Q: What does r2SCAN give for Ni3AgSi6 in R-3m?
A: The interband contribution to ε2 at 0.5 eV is 18, the interband contribution to ε2 at 0.75 eV is 19, the interband contribution to ε2 at 1 eV is 16, the interband contribution to ε2 at 1.25 eV is 18, the interband contribution to ε2 at 1.5 eV is 20 and the interband contribution to ε2 at 2 eV is 19.

Q: What does r2SCAN give for SrCa2MoN4 in Pbca?
A: The average electron effective mass is 1.70 m_0.

Q: What does r2SCAN+rVV10 give for the tantalum nitride (110)/1L-ZrS3 contact (remark: the sheet didn't stay whole)?
A: The work of adhesion W_adh for rigid separation is 7.007 J/m², the vertical separation dz at the interface is 2.448 Å, the contact work function is 4.342 eV and the change in E_vac after adding the 2D layer is 0.196 eV.

Task: estimate the r2SCAN with HSE06 band edges result for a Zn vacancy defect in zinc silicate phase II (remark: further charges may be stable).
Answer: zero-phonon transition energy for electron capture by the q = -1 defect 2.57 eV, Franck–Condon relaxation energy on electron trapping by the -1 charge state 1.05 eV, mean phonon energy of the q → q − 1 electron-capture transition with q = -1 80 meV, lower-bound estimate of the Huang–Rhys parameter S for electron trapping in charge state -1 13.2, classical electron capture barrier for charge state -1 0.55 eV and free-to-bound emission peak (radiative electron capture, initial q = -1) 1.52 eV